crystal  symmetry  theory  result
nickel tin silicide (Ni$_{9}$SnSi$_{2}$)  P4/mmm  DFT-r2SCAN  unit cell volume 133.3 Å³; number of atoms in the cell 12
dicesium cerium hexachloride  Fm$\bar{3}$m  r2SCAN+D4  unit cell volume 1196 Å³; number of atoms in the cell 36
RbSnAlF6  P1, triclinic  DFT-PBEsol  cell volume 143.4 Å³; number of atoms in the cell 9
GaAlP2  P-4m2  GFN1-xTB (tight binding)  unit cell volume 87.69 Å³; number of atoms in the cell 4
lanthanum aluminum indium oxide (LaAlIn$_{2}$O$_{6}$)  R$\bar{3}$  DFT-HSE06  unit-cell volume (hexagonal axes, 30 atoms) 415.0 Å³
scandium indium telluride (ScInTe$_{2}$)  R$\bar{3}$m  DFT-PBEsol  unit cell volume (hexagonal axes) 348.0 Å³; number of formula units Z 3
Mn$_{3}$SbO$_{6}$  P1  r2SCAN+rVV10  unit cell volume 112.4 Å³; number of formula units Z 1
cesium titanium selenide (Cs$_{4}$TiSe$_{4}$)  P$\bar{4}$3m  DFT-r2SCAN  volume of the conventional unit cell (Z = 1) 371.3 Å³; volume per atom 41.25 Å³
CaMgCoSnS4  Pm  DFT-r2SCAN  cell volume V (Z = 10) 1796 Å³
CrRh  P4/mmm  DFT-HSE06  conventional cell volume 24.77 Å³; number of atoms in the cell 2; volume per atom 12.39 Å³
diamond cubic elemental tin  -  DFT (LDA)  volume of the conventional unit cell 274.4 Å³; number of atoms in the cell 8
Ru-Ga compound RuGa$_{2}$  Fddd  DFT-PBEsol  cell volume V 332.6 Å³; number of atoms in the cell 24; volume per atom 13.86 Å³